Simulation summary

* Au3Cs3SbAs [P2_1/m, no. 11]: r²SCAN+rVV10 magnetic moment 0.00 μB/formula unit
* trirutile lithium hexafluorogermanate: HSE06 magnetic moment per formula unit 0.00 μB
* WTaSe [P4/nmm, no. 129]: r2SCAN net moment 0.00 μB/formula unit
* RaAu2SnS4 [I222]: r2SCAN magnetic moment 0.00 μB per formula unit
* CrC [Fm-3m]: HSE06 (remark: other calculations of this phase find no net moment) total spin moment per formula unit 2.00 μB
* aluminate sodalite Al6Cd4O12Te: r2SCAN magnetic moment 0.00 μB per formula unit
* AcHgBi2 [P4/mmm]: r²SCAN+rVV10 total spin moment 0.00 μB per formula unit
* NiAuMnGe [F-43m, no. 216]: PBEsol (remark: another spin order may be lower) net moment 4.04 μB/formula unit
* BaRa [Pm-3m, no. 221]: PBE net moment 0.00 μB/formula unit
* MgAgLuS3 [P3m1, no. 156]: r2SCAN total magnetic moment per formula unit 0.00 μ_B
* MnScCaO4 [P2_12_12_1, no. 19]: r2SCAN net moment per formula unit 0.00 μB
* Ni4PtFe2Mn [Amm2, no. 38]: HSE06 (remark: another spin order may be lower) total magnetic moment per formula unit 14.16 μ_B